DFT results

PSb3Sc4 [No. 221]
functional: DFT (PBEsol)
average linear thermal expansion coefficient at 300 K: 14.10 ppm/°C
mean Gruneisen parameter ⟨γ⟩ (300 K): 1.943
constant-pressure heat capacity (Cp) at 300 K: 192.08 J/(mol K)
absolute entropy at 298.15 K: 268.24 J/(mol K)

h-scandium mononitride (ScN) [No. 194]
functional: DFT (PBEsol)
average linear thermal expansion coefficient at 300 K: 5.480 ppm/°C
mean Gruneisen parameter ⟨γ⟩ (300 K): 1.202
constant-pressure heat capacity (Cp) at 300 K: 37.34 J/(mol K)
absolute entropy at 298.15 K: 30.02 J/(mol K)
expt.: ScN (Fm-3m): heat capacity 37.1 J/(mol K) (298.15 K); ScN (cubic, Fm-3m): standard entropy 29.7 J/(mol K) (298 K); ScN (face-centred cubic, Fm-3m): linear thermal expansion coefficient 8.4 10⁻⁶/K (293 to 1343 K)

rubidium potassium bromide RbKBr2 [No. 123]
functional: PET-OMAD-S (machine-learned potential)
average linear thermal expansion coefficient at 300 K: 41.90 ppm/°C
mean Gruneisen parameter ⟨γ⟩ (300 K): 1.657
constant-pressure heat capacity (Cp) at 300 K: 104.72 J/(mol K)
absolute entropy at 298.15 K: 208.36 J/(mol K)

Ca2SSe [No. 123]
functional: PET-OMAD-S (machine-learned potential)
average linear thermal expansion coefficient at 300 K: 15.47 ppm/°C
mean Gruneisen parameter ⟨γ⟩ (300 K): 1.535
constant-pressure heat capacity (Cp) at 300 K: 95.96 J/(mol K)
absolute entropy at 298.15 K: 127.88 J/(mol K)

lithium barium antimonide LiBaSb [No. 194], element: Ba
functional: r2SCAN+rVV10, harmonic, at constant volume
r²SCAN-calculated harmonic lattice heat capacity Cv at 298 K: 70.2 J/(mol K)

B2 RhY, at: M
functional: r2SCAN, harmonic, at constant volume
r²SCAN-calculated harmonic lattice heat capacity Cv at 298 K: 48.2 J/(mol K)

fluorite-type lanthanum dihydride (LaH2) [No. 225]
functional: DFT (PBEsol)
lowest zone-center optical phonon frequency (negative if imaginary): 840.3 cm-1
average linear thermal expansion coefficient at 300 K: 5.333 ppm/°C
mean Gruneisen parameter ⟨γ⟩ (300 K): 0.741
constant-pressure heat capacity (Cp) at 300 K: 38.22 J/(mol K)
absolute entropy at 298.15 K: 47.73 J/(mol K)
expt.: linear thermal expansion coefficient 10.6 10⁻⁶/K (300 to 923 K), standard entropy 12.35 cal/(mol K) (298 K)

intermetallic Cu3Be2Zn [No. 123]
functional: PET-MAD, by thermodynamic integration
melting temperature from a universal interatomic potential: 894 K
melting enthalpy ΔHm from a foundation-model potential: 62.4 kJ/mol
volume change on fusion calculated with a universal interatomic potential: 3.4 %